DFT results

* monoclinic Ti₄ZnSn [C2/m, monoclinic]: DFT-r2SCAN Ti–Zn nearest-neighbor distance 2.75 Å, closest Ti–Ti contact distance 2.76 Å, Ti–Sn nearest-neighbor distance 2.88 Å
* tetragonal Ag₄ZnSn [P4/mmm, tetragonal]: DFT-r2SCAN Ag–Zn nearest-neighbor distance 2.70 Å, closest Ag–Ag contact distance 2.89 Å, closest Sn–Sn contact distance 3.07 Å
* orthorhombic YPtSn₂ [Cmcm, orthorhombic]: DFT-r2SCAN Pt–Sn nearest-neighbor distance 2.56 Å, Y–Pt nearest-neighbor distance 3.36 Å
* cubic TiCo₄Ga [F-43m, cubic]: DFT-r2SCAN closest Co–Co contact distance 2.35 Å, Co–Ga nearest-neighbor distance 2.76 Å, Ti–Co nearest-neighbor distance 2.76 Å